{"compound": "non-crystalline Al0.93Sr0.07O0.892N0.382", "method": "r²SCAN with HSE06's shift", "remark": "a learned potential made the glass", "calculated Tauc-plot optical bandgap [eV]": 4.436, "refractive index at 633 nm": 1.820}
{"compound": "amorphous Si58Al17Ge13Y12 oxide", "method": "r²SCAN with HSE06's shift", "remark": "a learned potential made the glass", "calculated Tauc-plot optical bandgap [eV]": 6.033, "refractive index at 633 nm": 1.575}